- Sc2Ge2NF13 [P-1]: r²SCAN+rVV10 magnetic moment per atom 0.00 μB/atom
- MgCr2ZrTe5 [#8]: r²SCAN+rVV10 magnetic moment per atom 0.00 μB/atom
- La2AlCr2N5 [#2]: r2SCAN magnetic moment per atom 0.00 μB/atom
- stannite Ag2CdGeSe4: PBEsol magnetic moment per atom 0.00 μB/atom